Computed values

| Formula | Symmetry | Theory | Volume of the conventional unit cell [Å³] | Number of atoms in the cell |
|---|---|---|---|---|
| AgXeF9 | I4/m | r2SCAN+rVV10 | 607.6 | 44 |